Simulation summary

Crystal & Symmetry & Functional & Result \\
\hline
orthorhombic MgPbPAs & I2$_1$2$_1$2$_1$, No. 24 & PET-MAD-S 1.6 (machine-learned potential) & cell volume 446.0 Å³; number of atoms in the cell 16 \\
tetragonal Y$_3$GaTe$_2$ & I4/mmm, No. 139 & DFT (r2SCAN) & unit cell volume (Z = 2) 342.5 Å³; volume per atom 28.54 Å³ \\
Mn4Cu2CdP4 & Pmm2 & DFT (r2SCAN) & cell volume 191.1 Å³; number of formula units Z 1 \\
Mg3Pt17Ga4 & Pmmm & DFT (r2SCAN) & volume of the unit cell 360.2 Å³; number of formula units Z 1 \\
cubic lead(II) metasilicate & Pm$\bar{3}$m, No. 221 & DFT-PBE & unit-cell volume 52.61 Å³; number of formula units Z 1 \\
rhombohedral Cu$_6$In & R$\bar{3}$, No. 148 & DFT (r2SCAN) & cell volume V (hexagonal axes, 21 atoms) 269.2 Å³; volume per atom 12.82 Å³ \\
rhombohedral Cs$_4$BeAs$_2$ & R$\bar{3}$m, No. 166 & DFT-PBEsol & volume of the unit cell (hexagonal axes) 868.8 Å³; number of formula units Z 3 \\
PbCu2F6 & C2/m & DFT (r2SCAN) & unit-cell volume 262.1 Å³; number of atoms in the cell 18 \\
trigonal HfReS$_2$Te$_2$ & P3m1, No. 156 & DFT (LDA) & unit cell volume 132.9 Å³; number of formula units Z 1 \\
trigonal MgHg$_2$S$_2$Se & P3m1, No. 156 & DFT-PBEsol & unit-cell volume 153.6 Å³; number of formula units Z 1 \\
Mg2Si2As3P & C2 & DFT (r2SCAN) & cell volume 363.5 Å³; number of atoms in the cell 16 \\
orthorhombic scandium sesquichloride & Pbam, No. 55 & DFT (r2SCAN) & unit cell volume (20 atoms) 556.0 Å³ \\